Formula & Symmetry & Method & Result \\
\hline
Y$_2$Co$_2$I & P6$_3$/mmc & r²SCAN & unit cell volume (10 atoms) 234.7 Å³ \\
PbHg2SeTe2 & Cm & GGA-PBEsol & unit cell volume 418.0 Å³; number of formula units Z 2 \\
TaW$_2$ & Fd$\bar{3}$m & HISS & unit cell volume 410.5 Å³; number of atoms in the cell 24 \\
CaTi$_2$Ir$_3$ & P4/mmm & SCAN+rVV10 & unit cell volume 96.20 Å³; number of formula units Z 1 \\
ZrW$_5$N$_6$ & P$\bar{3}$m1 & r²SCAN & unit cell volume 126.0 Å³; number of formula units Z 1 \\
CaFe2Si2 & I4/mmm & r²SCAN & unit cell volume 156.1 Å³; number of atoms in the cell 10 \\
CuAu-ordered AgInSe$_2$ & - & HSE & unit cell volume 112.7 Å³; number of atoms in the cell 4 \\
GeBi$_4$Te$_7$ & P$\bar{3}$m1 & rev-vdW-DF2 & unit cell volume 400.2 Å³; number of atoms in the cell 12; volume per atom 33.35 Å³ \\
TaRh & P4/mmm & PBEsol+SOC & unit cell volume 30.75 Å³; number of formula units Z 1; volume per atom 15.37 Å³ \\
Ca$_6$AgGa & I4/mmm & r²SCAN & unit cell volume 536.5 Å³; number of formula units Z 2 \\
MgZnO2 & R-3m & GGA-PBEsol & unit cell volume (hexagonal axes, 12 atoms) 114.5 Å³ \\
SrRh$_2$P$_2$ & I4/mmm & r²SCAN & unit cell volume (Z = 2) 184.6 Å³ \\
carobbiite (KF) & - & GGA-PBEsol & unit cell volume (8 atoms) 148.8 Å³ \\
La$_2$PtAuGe$_4$ & P$\bar{1}$ & r²SCAN & unit cell volume 347.2 Å³; number of atoms in the cell 16 \\
BaSrCaFeO6 & F-43m & HSE & unit cell volume 537.4 Å³; number of formula units Z 4 \\
ReO(PO$_4$) & P$\bar{1}$ & r²SCAN & unit cell volume 175.7 Å³; number of atoms in the cell 14 \\
Cs2O & Fd-3m & r2SCAN+rVV10 & unit cell volume (48 atoms) 1538 Å³ \\
In$_2$Ga$_2$P$_3$As & Pm & GFN1-xTB (tight binding) & unit cell volume 193.9 Å³; number of atoms in the cell 8; volume per atom 24.24 Å³ \\
CdHgZnS$_3$ & Imm2 & PET-MAD-S 1.6 (machine-learned potential) & unit cell volume 282.4 Å³; number of atoms in the cell 12 \\
FeAu$_2$Cu & P4/mmm & PET-OMat-S (machine-learned potential) & unit cell volume 60.26 Å³; number of formula units Z 1 \\
GdNiBi$_2$ & P4/nmm & PET-OMat-S (machine-learned potential) & unit cell volume (Z = 2) 197.9 Å³ \\
monoclinic ZrO$_2$ & - & SevenNet-0 (machine-learned potential) & unit cell volume (Z = 4) 146.6 Å³ \\
Y4RuIn3 & Im-3m & r²SCAN & unit cell volume (Z = 2) 394.1 Å³; volume per atom 24.63 Å³ \\
NaSnAs & P3m1 & r²SCAN & unit cell volume 82.58 Å³; number of atoms in the cell 3 \\
YInS$_2$ & R$\bar{3}$m & r²SCAN & unit cell volume (hexagonal axes) 309.0 Å³; number of atoms in the cell 12 \\
TiCoNiAl & P4mm & GGA-PBEsol & unit cell volume (4 atoms) 49.05 Å³; volume per atom 12.26 Å³ \\
MgIn$_2$AlSn$_2$ & Ibam & r²SCAN & unit cell volume 602.2 Å³; number of atoms in the cell 24 \\
NiCo & Pm$\bar{3}$m & GGA-PBEsol & unit cell volume (2 atoms) 21.09 Å³ \\
La$_3$Mg$_2$Pt$_3$ & P6$_3$/mcm & r²SCAN & unit cell volume 385.1 Å³; number of formula units Z 2 \\
W$_2$Co$_3$Al & Cmmm & EAM (force field) & unit cell volume 164.8 Å³; number of atoms in the cell 12 \\
In$_2$Al$_2$N$_3$P & Cm & MACE-MPA-0+D3(BJ) (machine-learned potential) & unit cell volume 238.9 Å³; number of formula units Z 2 \\
TaMoC$_2$ & P4/mmm & WC & unit cell volume (Z = 1) 42.49 Å³ \\